At the DFT-LDA level, orthorhombic PbSiO3 [Pmmn] (on the lattice of PbCO3) shows a hole conductivity effective mass (directional harmonic mean) of 1.066 mₑ.
According to r2SCAN meta-GGA, orthorhombic ordered KCaI0.5Br2.5 [Amm2] (remark: doubtful) has a hole conductivity effective mass (directional harmonic mean) of 1.462 mₑ.
At the r2SCAN meta-GGA level, WO3 [P-421m] (-2.4% uniaxial strain along [001], other dimensions held) (remark: doubtful) shows a hole conductivity effective mass (directional harmonic mean) of 1.697 mₑ.
According to HSE12, trigonal SrAs2S6 [P-31m] has a hole conductivity effective mass (directional harmonic mean) of 0.608 mₑ.